{"compound": "AgZnNbO4", "space_group": "C2, #5", "system": "I-4 order", "method": "HSE", "theoretical electronic band gap [eV]": 3.63}
{"compound": "AgMgF3", "space_group": "R-3c, #167", "method": "r²SCAN", "theoretical electronic band gap [eV]": 2.76}
{"compound": "In2TiO5", "space_group": "Pnma, #62", "method": "HSE", "theoretical electronic band gap [eV]": 2.94}
{"compound": "SrMg2H6", "space_group": "P-31m", "method": "HSE", "theoretical electronic band gap [eV]": 3.99}
{"compound": "Sc3Hf4N8", "space_group": "C2/m, #12", "method": "r²SCAN", "theoretical electronic band gap [eV]": 0.00}
{"compound": "Sr4As2O", "space_group": "I4/mmm", "method": "GW (G0W0@r2SCAN)", "theoretical electronic band gap [eV]": 2.40}
{"compound": "In4Te3Se", "space_group": "P2/c, #13", "method": "HSE", "theoretical electronic band gap [eV]": 0.00}
{"compound": "Sc2CuAl8", "space_group": "P4/mmm, #123", "method": "r²SCAN", "theoretical electronic band gap [eV]": 0.00}
{"compound": "PbSeBr6", "space_group": "R-3, #148", "method": "HSE", "theoretical electronic band gap [eV]": 1.74}
{"compound": "BaPtAu3", "space_group": "P63/mmc", "method": "r²SCAN", "theoretical electronic band gap [eV]": 0.00}
{"compound": "Ba2AgO4(001)", "space_group": "I4/mmm, #139", "system": "12.9 Å film", "method": "optB86b-vdW", "theoretical electronic band gap [eV]": 0.00}
{"compound": "Ag2Ta3TeS6", "space_group": "Amm2", "method": "r²SCAN", "theoretical electronic band gap [eV]": 0.00}
{"compound": "CsNpTe2", "space_group": "P6_3/mmc, #194", "method": "HSE", "theoretical electronic band gap [eV]": 1.43}
{"compound": "RaMoN3", "space_group": "C2/m, #12", "method": "HSE", "theoretical electronic band gap [eV]": 1.24}
{"compound": "Ta5CN4", "space_group": "R-3m, #166", "method": "GGA-PBEsol", "theoretical electronic band gap [eV]": 0.00}
{"compound": "β-Ga2O3", "space_group": "C2/m, #12", "system": "on the r2SCAN structure", "lab value": "band gap 4.9 eV (bulk)", "method": "DD-r2SCANH with spin-orbit coupling", "theoretical electronic band gap [eV]": 5.50}